DFT results

1. LiZrVO4 (Imma): r2SCAN+U+rVV10 computed direct band gap 1.28 eV
2. PdP2 (C2/c): hybrid DFT (HSE06) computed direct band gap 1.39 eV, computed band gap with SOC 0.99 eV [experiment: band gap 0.65 eV]
3. monoclinic TlAgFe2Br8 (C2/m): hybrid DFT (HSE06) computed direct band gap 2.29 eV, computed band gap with SOC 2.27 eV
4. triclinic C20H18N4O4 (P-1): hybrid DFT (HSE06) computed direct band gap 3.57 eV, computed band gap with SOC 3.38 eV